| compound | symmetry | theory | result |
|---|---|---|---|
| MoS8VW2 | Pmm2 | GFN1-xTB (tight binding) | conventional cell volume (Z = 1) 200.2 Å³ |
| CuVZn6 | Amm2 | DFT (r2SCAN) | unit cell volume 220.6 Å³; number of atoms in the cell 16 |
| Al5Sr5Tl | P-6m2 | DFT (r2SCAN) | unit-cell volume (11 atoms) 321.3 Å³ |
| Sb4SeTe5 | C2/m | DFT (PBE) | conventional cell volume 667.5 Å³; number of formula units Z 2 |
| BaGa2O6Zr | P4/mmm | WC | cell volume (Z = 1) 115.3 Å³; volume per atom 11.53 Å³ |
| LaZn | Pm-3m | DFT (LDA) | unit cell volume 48.45 Å³; number of atoms in the cell 2 |
| GaInMg6Sr | P4mm | DFT (PBEsol) | volume of the conventional unit cell 218.3 Å³; number of formula units Z 1; volume per atom 24.26 Å³ |
| BaBr6GeTl2 | P21/c | r2SCAN+rVV10 | volume of the conventional unit cell (Z = 2) 682.8 Å³ |
| C4GaNSi4 | R3m | HSEsol | cell volume (hexagonal axes, 30 atoms) 309.9 Å³ |
| CaGeHg2 | Fm-3m | PET-OMAD-S (machine-learned potential) | cell volume 359.7 Å³; number of atoms in the cell 16; volume per atom 22.48 Å³ |
| hcp Co | P63/mmc | PET-OMat-S (machine-learned potential) | volume of the conventional unit cell (2 atoms) 21.58 Å³; volume per atom 10.79 Å³ |
| Zn2BNbAs4 | I-4 | DFT (PBEsol) | unit cell volume 324.2 Å³; number of formula units Z 2; volume per atom 20.26 Å³ |
| C2NbTa | P-3m1 | DFT (PBE) | volume of the conventional unit cell 90.31 Å³; number of formula units Z 2 |
| Nb2As | I4/mmm | DFT (PBEsol) | unit cell volume 201.6 Å³; number of atoms in the cell 12 |
| AlAs2In | P3m1 | PET-MAD-S 1.6 (machine-learned potential) | unit cell volume (4 atoms) 102.3 Å³ |
| GeSe2 | P41212 | r2SCAN+rVV10 | conventional cell volume (12 atoms) 320.4 Å³ |